| Crystal | Symmetry | System | Theory | Remark | Result | experiment |
|---|---|---|---|---|---|---|
| Al2Ca4O11Si2 | C2 | - | r2SCAN | - | shear modulus of elasticity 89 GPa; Young's modulus 223 GPa | - |
| LaO3Sb | P21/m | - | r²SCAN+rVV10 | - | electron occupation of the 5p subshell per antimony atom 1.6; DOS-weighted average of E − E_VBM over occupied Sb 5p states -4.23 eV; electron occupation of the 2p subshell per oxygen atom 4.9; DOS-weighted average of E − E_VBM over occupied O 2p states -3.22 eV | - |
| LiFe6Ge5 | R-3m | - | r2SCAN | - | theoretical band gap 0.00 eV | - |
| strontium bismuth zirconium oxide (Sr2BiZrO6) | P21/c | - | r2SCAN | - | E_f -2.74 eV/atom | - |
| rubidium ruthenium sulfide (RbRu2S2) | I4/mmm | - | r²SCAN+rVV10 | - | ρ_calc 5.86 g cm⁻³; signed distance to the hull of all other phases (positive above) 19 meV/atom; E_coh per atom 4.76 eV/atom; electronic DOS g(E_F) 0.26 per eV per atom | - |
| yttrium scandium oxide (Y3ScO6) | R-3 | - | r2SCAN | - | highest principal lattice thermal conductivity (LTC) at 300 K from an r2SCAN phonon BTE calculation 12.61 W m-1 K-1 | - |
| zinc-blende BeSe | F-43m | neutral Be vacancy, Be-rich | r2SCAN | - | defect formation energy (no ionic relaxation) 4.07 eV; ΔM_tot 2 Bohr magnetons | - |
| N2STh2 | P-3m1 | - | r2SCAN | - | modulus of the nitrogen nuclear quadrupole coupling e²Qq/h 0.247 MHz; highest N NQR frequency 0.185 MHz; S-site V_zz 1.43 ×10²¹ V/m²; η_Q(S) 0.00; modulus of the sulfur nuclear quadrupole coupling e²Qq/h 2.39 MHz; highest S NQR frequency 1.20 MHz | - |
| K3Se5 | P1 | - | HSE06 | - | theoretical band gap 1.63 eV | - |
| aluminum nitride (AlN) | - | complex of a germanium-for-aluminum substitution and a titanium-for-aluminum substitution | HSE06 | - | E(+2/+1) - E_VBM 2.90 eV; E_CBM - E(+2/+1) 2.70 eV; E(+1/−1) - E_VBM 4.41 eV; E_CBM - E(+1/−1) 1.18 eV; E(−1/−2) - E_VBM 5.52 eV; E_CBM - E(−1/−2) 0.08 eV | - |
| silver rhodium fluoride (AgRhF5) | C2/c | - | HSE06 | - | ion-clamped dielectric constant 5.00; refractive index n 2.24; optical birefringence 0.991; below-bandgap Fresnel reflectance 0.146; electronic polarisability 13.8 Å³ per formula unit | - |
| C10H10Br6CuN2 | P-1 | - | r²SCAN+rVV10 | - | net magnetization 0.027 T | - |
| SrAg | Cmcm | - | r2SCAN | - | VLT (10 nm film) 45 %; width of the hyperbolic frequency range 0.00 eV; interband ε_2 averaged over 800–2500 nm 26 | - |
| barium palladium oxide (BaPdO3) | Pm-3m | (310) face | r2SCAN | - | work function φ 4.84 eV | - |
| I41/amd TiO2(112) on F-43m GaP(110), fit 2 | - | - | r²SCAN+rVV10 | - | work of separation 0.400 J/m^2; smallest cross-interface atomic separation 1.86 Å; dipole-induced potential shift at the interface -0.0296 eV | - |
| Mg30MnVO32 | P4/mmm | - | r²SCAN+U | - | average Bader volume per Mg atom 4.5 Å³; average Bader volume per Mn atom 8.9 Å³; average Bader volume per V atom 9.3 Å³; average Bader volume per O atom 14.0 Å³ | - |
| Ge2MgO5 | C2/c | aluminum-for-germanium substitution (4-fold site), sublattice concentration 1/8 | DD-PBE0 | - | theoretical largest energy gap near the Fermi level 4.129 eV; theoretical HOMO-LUMO energy gap ΔE_HL 1.190 eV; total spin magnetic moment of the cell 1 Bohr magnetons; largest atomic spin magnetic moment 0.430 Bohr magnetons | - |
| CsMnICl6 | C2 | - | r²SCAN+U+rVV10 | - | abs(m_spin) on Mn (SOC) 3.72 Bohr magnetons; abs(m_spin) on I (SOC) 0.28 Bohr magnetons; total spin moment (SOC included) 3.05 μB per formula unit | - |
| ScPdZn | Cmcm | - | r2SCAN | - | width of the hyperbolic frequency range 0.00 eV; interband ε_2 averaged over 800–2500 nm 30 | - |
| ordered Mg0.5Cd0.5Te0.25Se0.75 (001) | C2 | outermost layer a half-occupied layer of Cd, subsurface Te and, on the other side, outermost layer a half-occupied layer of Cd, subsurface Se | r²SCAN+rVV10 | - | avg. surface energy γ_s 0.67 J/m^2; occupied surface-state energy referenced to the valence band top 0.85 eV; directionally averaged mean tensile surface stress f 0.4 N/m | - |
| akimotoite (MgO3Si) | - | [1-100] axis strained by +1.5%, remaining dimensions unchanged | r2SCAN | - | static dielectric constant ε_0 9.6 | unstrained MgO3Si (enstatite, Pbca): static permittivity = 8 (typical rounded value, at MHz to GHz) |
| PtAg4Au3 | C2/m | - | r2SCAN | - | elastic stiffness constant C46 -1.1 GPa | - |
| Ba2MgO6Se (100) | Fm-3m | outermost layer O, subsurface 2 Ba, from the bulk band edges | r2SCAN | - | surface ionization potential 3.66 eV | - |
| P-4m2 InGaP2(100) [zincblende (110)] on Fddd Ag2SO4(011) | - | - | r²SCAN+rVV10 with HSE06 band edges | - | VBM of InGaP2 relative to Ag2SO4 1.36 eV; CBM of InGaP2 relative to Ag2SO4 -0.02 eV | - |
| Ni0.75Sn0.25O | P1 | random alloy | r²SCAN+U | The cell didn't keep the structure that is given, since its atoms moved up to 2.6 Å from their sites and it was strained by 18%, so its values are those of a distorted form | E_f -1.11 eV/atom | - |
| palladium platinum tin sulfide (PdPt8Sn7S8) | P1 | - | r2SCAN | - | bulk modulus 126 GPa | - |
| Ge2Br | P-3m1 | - | HSE06 | - | theoretical direct gap E_g^dir 0.72 eV; bandgap calculated with spin–orbit coupling (SOC) 0.59 eV | - |
| K2GeBr4 | C2/m | +0.5% biaxial strain in the (001) plane | PBEsol | - | mean atomic volume 31.2 Å^3/atom | - |
| Co3Al4 intermetallic | R-3m | - | r2SCAN | - | shear modulus of elasticity 93.6 GPa; Young's modulus 228 GPa; negative ratio of transverse to axial strain 0.22; ρ_calc 5.32 g cm⁻³; K 134 GPa; universal anisotropy index (5G_V/G_R + K_V/K_R − 6) 0.14 | - |
| F3FeO | P-1 | - | r²SCAN+U+rVV10 | - | average Bader volume per Fe atom 7.3 Å³; average Bader volume per O atom 15.6 Å³; average Bader volume per F atom 14.6 Å³ | - |
| Mg3ZnO4 | R-3m | - | r2SCAN | - | static dielectric constant ε_0 12.5 | - |
| Cu2FeSiS4 | Pmn21 | at 300 K | r2SCAN | - | κ_ph 6.0 W m-1 K-1; k_L (no isotope scattering) 6.0 W m-1 K-1; phonon thermal conductivity for a grain size of 100 nm 2.6 W m-1 K-1; lattice contribution to the thermal diffusivity 3.0 mm²/s; C_V 2.03 MJ/(m³ K); heat-capacity-weighted anharmonic linewidth-to-frequency ratio in percent 2.2 | - |